DFT results

orthorhombic Ti5C4O (space group Immm) / DFT-r2SCAN / reflectivity at 450 nm: 43 % / reflectivity at 550 nm: 36 % / reflectivity at 633 nm: 33 % / reflectivity at 650 nm: 33 %
ZrTiAg4 (space group P4/mmm) / DFT-r2SCAN / reflectivity at 450 nm: 44 % / reflectivity at 550 nm: 53 % / reflectivity at 633 nm: 55 % / reflectivity at 650 nm: 54 %
monoclinic Y2Mg3Pd2 (space group C2/m) / DFT-r2SCAN / reflectivity at 450 nm: 53 % / reflectivity at 550 nm: 62 % / reflectivity at 633 nm: 66 % / reflectivity at 650 nm: 67 %
YPt7Ge2 (space group I4/mmm) / DFT-r2SCAN / reflectivity at 450 nm: 57 % / reflectivity at 550 nm: 54 % / reflectivity at 633 nm: 56 % / reflectivity at 650 nm: 56 %
hexagonal NaSnSb (space group P63mc) / r2SCAN+rVV10 / reflectivity at 450 nm: 51 % / reflectivity at 550 nm: 47 % / reflectivity at 633 nm: 45 % / reflectivity at 650 nm: 45 %
orthorhombic Sr3Ag2Sn3 (space group Cmcm) / DFT-r2SCAN / reflectivity at 450 nm: 47 % / reflectivity at 550 nm: 48 % / reflectivity at 633 nm: 48 % / reflectivity at 650 nm: 49 %
LaCoNi (space group P-6m2) / DFT-r2SCAN / reflectivity at 450 nm: 59 % / reflectivity at 550 nm: 60 % / reflectivity at 633 nm: 58 % / reflectivity at 650 nm: 58 %
monoclinic La6As5S (space group C2/m) / r2SCAN+rVV10 / reflectivity at 450 nm: 30 % / reflectivity at 550 nm: 31 % / reflectivity at 633 nm: 33 % / reflectivity at 650 nm: 33 %